Computed values

compound, symmetry, method, volume of the unit cell (Z = 2) [Å³], volume per atom [Å³]
PbP₂O₆, No. 12, MACE-MPA-0 (machine-learned potential), 282.7, 15.70